1. C₂₀H₁₆N₂O₂ [P-1]: r2SCAN+rVV10 formation energy 0.08 eV/atom
2. Ag2HgSnTe3S [Cm], electrons: HSE06 + spin-orbit coupling highest power factor over relaxation time (300 K) 3.3 ×10¹⁰ W/(m K² s), highest power factor over relaxation time (600 K) 12 ×10¹⁰ W/(m K² s), highest power factor over relaxation time (900 K) 23 ×10¹⁰ W/(m K² s)